Os₇U₄Si₆ (Im3̄m, #229) by PBEsol -> f → unoccupied band transition energy within Hubbard-I 2.6 eV